C15 Laves phase BaPd₂ (space group Fd3̄m) by DFT-r2SCAN → integrated solar absorptance A_sol of an optically flat surface 51 %, −ε_1/ε_2 at 633 nm 0.00, reflectance at 633 nm 54 %, visible light transmission (VLT) at 10 nm film thickness 23 %, variation of reflectance R with polarisation at 633 nm 0 points, mean interband contribution to Im ε between 800 and 2500 nm 17.2